DFT results

We ran r2SCAN on Ta3In in P4/mmm, #123 and found that its unit-cell volume is 75.05 Å³ and its number of atoms in the cell is 4.
When ZrPdZn in Pnma, #62 is calculated with r2SCAN, the conventional cell volume (Z = 4) is 208.1 Å³.